Task: estimate the r2SCAN meta-GGA result for tetragonal Cu1 Ge2 Mn1 Sr1 [I-4m2].
Answer: energy above hull 12 meV/atom, cohesive energy 3.79 eV/atom, states at Fermi level 0.21 per eV per atom, unenhanced Sommerfeld coefficient 2.45 mJ/(mol K²) and density 6.00 g/cm³

Q: What does r2SCAN meta-GGA give for tetragonal Ba2 Ni1 Pt4 Sb3 [P-4m2]?
A: The energy above hull is 60 meV/atom, the cohesive energy is 4.65 eV/atom, the states at Fermi level is 0.46 per eV per atom, the unenhanced Sommerfeld coefficient is 10.9 mJ/(mol K²), the density is 10.63 g/cm³ and the formation energy with spin-orbit coupling is -0.717 eV/atom.

Q: What does r2SCAN meta-GGA give for Al4GeS7 [Pmn21]?
A: The vibrational entropy (50 K) is 40 J/(mol K), the vibrational entropy (100 K) is 108 J/(mol K), the vibrational entropy (200 K) is 230 J/(mol K), the vibrational entropy (298 K) is 325 J/(mol K), the vibrational entropy (600 K) is 517 J/(mol K) and the vibrational entropy (1000 K) is 666 J/(mol K).

Q: What does PBEsol+DMFT give for Co5Pd2 [C2/m]?
A: The electronic heat capacity coefficient γ is 191.10 mJ/(mol K²).

Task: estimate the r2SCAN meta-GGA result for CuZnF6 [R-3].
Answer: isochoric heat capacity (50 K) 28.0 J/(mol K), isochoric heat capacity (100 K) 80.0 J/(mol K), isochoric heat capacity (200 K) 142.4 J/(mol K), isochoric heat capacity (298 K) 168.8 J/(mol K), isochoric heat capacity (600 K) 190.4 J/(mol K) and isochoric heat capacity (1000 K) 196.0 J/(mol K)

Task: estimate the PBEsol+DMFT result for tetragonal Ga1 Hf1 Mn1 [I4mm].
Answer: electronic heat capacity coefficient γ 1.776 mJ/(mol K²)

Task: estimate the r2SCAN meta-GGA result for tetragonal Au4 Ba3 La1 [P4/mmm].
Answer: energy above hull 33 meV/atom, cohesive energy 3.75 eV/atom, states at Fermi level 0.81 per eV per atom, unenhanced Sommerfeld coefficient 15.36 mJ/(mol K²), density 9.13 g/cm³ and formation energy with spin-orbit coupling -0.783 eV/atom

Q: What does PBEsol+DMFT give for tetragonal Ni1 V1 [P4/mmm]?
A: The electronic heat capacity coefficient γ is 6.234 mJ/(mol K²).

Q: What does r2SCAN+rVV10 give for non-crystalline Si$_{0.68}$Ca$_{0.32}$O$_{0.55}$N$_{0.76}$ (remark: a learned potential made the glass)?
A: The vibrational entropy at 300 K is 1.70 k_B per atom and the zero-point energy is 95.5 meV/atom.

Task: estimate the r2SCAN+U result for orthorhombic O5 Si1 V2 [Fddd].
Answer: vibrational entropy (50 K) 4.0 J/(mol K), vibrational entropy (100 K) 22.4 J/(mol K), vibrational entropy (200 K) 72.8 J/(mol K), vibrational entropy (298 K) 120.8 J/(mol K), vibrational entropy (600 K) 232.0 J/(mol K) and vibrational entropy (1000 K) 326.4 J/(mol K)

Task: estimate the r2SCAN+rVV10, harmonic result for Rb3(CO3)F [R-3c].
Answer: ratio of the lowest phonon gap's upper edge to its lower (1 if there is no gap) by r2SCAN 1.1, zero-point energy by r2SCAN 64.6 meV per atom and vibrational entropy at 298 K by r2SCAN 252.8 J/(mol K)

Q: What does PBEsol+DMFT give for NbBSe [R-3m]?
A: The electronic heat capacity coefficient γ is 1.761 mJ/(mol K²).